Simulation summary

With SevenNet-0 (machine-learned potential), we obtain for orthorhombic strontium zirconium oxide [#62] a volume of the unit cell (Z = 4) of 286.7 Å³.